First-principles data

tetragonal CoFeCaP2 (No. 119) was studied in HSE12s, where its unit-cell volume (10 atoms) equals 134.3 Å³ and its volume per atom equals 13.43 Å³.